- Ca8PtAg2 [C2/m]: DFT-r2SCAN principal EFG component Vzz at the Ag site -1.11 ×10²¹ V/m²
- Ag2BaGeS4 (100) covered by Au (111), fit 2: r2SCAN+rVV10 shortest nearest-neighbor distance across the interface 2.42 Å, interface dipole potential 0.0380 eV
- SrIrPdGe2 [P4/nmm]: DFT-r2SCAN maximum ρλ over the transport axes 29.2 ×10⁻¹⁶ Ω m²
- MgSn2O5 [Cmcm], conduction electrons: r2SCAN with spin–orbit coupling maximum S²σ/τ at 300 K 2.3 ×10¹⁰ W/(m K² s), maximum S²σ/τ at 600 K 6.2 ×10¹⁰ W/(m K² s), maximum S²σ/τ at 900 K 11 ×10¹⁰ W/(m K² s)
- Ba3AlN3 [P63/m]: QSGW with the vertex QP energy gap at the vertex-corrected QSGW level 1.71 eV, minimum vertical gap Eg,dir at the vertex-corrected QSGW level 1.86 eV
- stannite Cu2CdSnSe4 [I-42m], Cd vacancy: r2SCAN with HSE06 band edges (remark: further charges may be stable) E(-/0) - E_VBM 0.04 eV, E_CBM - E(-/0) 0.57 eV, E(2-/-) - E_VBM 0.14 eV, E_CBM - E(2-/-) 0.47 eV
- MnAlSi [Pnma]: DFT-r2SCAN √⟨u²⟩ per Cartesian component for Mn at 0 K 0.035 Å, √⟨u²⟩ per Cartesian component for Al at 0 K 0.045 Å, √⟨u²⟩ per Cartesian component for Si at 0 K 0.046 Å
- Y5Zn4Ga [P4/mmm]: DFT-r2SCAN plasma energy ħω_p 3.61 eV, RMS Fermi velocity 3.73 ×10⁵ m/s, figure of merit ρ0λ 16.3 ×10⁻¹⁶ Ω m², lowest plasma frequency ωp 3.01 eV, maximum plasma frequency 3.87 eV, figure of merit ρλ along the optimal transport axis 14.2 ×10⁻¹⁶ Ω m²
- MnFe6In4SnO18 [P312], double counting: following, kelvin: 600: PBEsol+DMFT at 600 K proportion of states on the magnetic ions at the poorer edge of the DMFT band gap, defined as 0 if the gap is absent or set by a broad band 0.00 %
- Sr2IrNiO6 [I4/m], (100) surface, 8.2 Å film: DFT-HSE06 (remark: doubtful) surface EA 4.49 eV
- ordered CdCl1.5Br0.5 [Pmm2]: DFT (LDA) min. optical phonon freq. at Γ (imag. as negative) 36.33 cm⁻¹
- Ni (111)/FeSi-structured CoSi (001) stack: r2SCAN+rVV10 interface distance d_int 1.82 Å
- WRhIr4 [Cmmm]: DFT-r2SCAN principal EFG component Vzz at the W site 8.04 ×10²¹ V/m², (Vxx − Vyy)/Vzz at the W site 0.57, principal EFG component Vzz at the Rh site -1.28 ×10²¹ V/m², (Vxx − Vyy)/Vzz at the Rh site 0.78
- HfCuSi2, (100) surface slab, about 7 Å thick, with Ni for the outermost Cu: DFT-PBEsol nearest-neighbor distance averaged over all atoms 2.423 Å, thickness between the outermost atoms 5.704 Å, dNN between a substituted site and the rest of the film 2.210 Å
- ZnMnP2O7 [P21/c]: DFT-HSE06 largest magnitude of the magnetisation integrated over one Mn-centred atomic sphere 4.25 Bohr magnetons
- tetragonal silicon disulfide, at 1.5 GPa: MS1 effective mass of electrons 0.51 m_0